First-principles data

Within r2SCAN+rVV10, InBr2F (C2/m) is found to have an energy of formation of -1.56 eV per atom. sodium promethium yttrium selenide (Na3Pm2YSe6) (#12) was studied in r2SCAN+rVV10, where its energy of formation equals -1.98 eV per atom.